Calculated properties

r2SCAN+rVV10 gives AgPdCl4 in P-1 an interlayer d-spacing of the bulk of 5.47 angstrom and a shortest interatomic distance between layers of 3.42 angstrom.